Simulation summary

Crystal & Space group & Method & Magnetic moment [μB per atom] \\
\hline
C1 Re1 Y1 & C2/m & r2SCAN+rVV10 & 0.00 \\
Au2 Rb1 & Fd$\bar{3}$m & r²SCAN & 0.00 \\
BaAg4Te3 & Cm & r2SCAN+rVV10 & 0.00 \\
Cs2 Ge4 Sr1 & I$\bar{4}$ & r²SCAN & 0.00 \\
Bi2 C3 N6 & R$\bar{3}$c & r²SCAN & 0.00 \\
Cu1 P1 S1 & C2/c & HSEsol & 0.00 \\
Al5 N24 Zr19 & P3m1 & r²SCAN & 0.00 \\
Cl1 Ir1 Te1 & C2/m & r2SCAN+rVV10 & 0.00 \\